Computed values

PbNiScLi (F-43m, No. 216) was studied in MACE-MPA-0+D3(BJ) (machine-learned potential), where its longitudinal wave speed c_L in a polycrystal equals 4.838 km/s, its transverse acoustic velocity v_T in polycrystalline form equals 2.848 km/s and its Debye temperature derived from elastic moduli equals 376.1 K.